Calculated properties

Mg4ZnCdO6 (space group C2, No. 5) by hybrid DFT (HSE06) => shortest distance from Cd to its first shell of neighbours 2.252 Å, longest distance from Cd to its first shell of neighbours 2.299 Å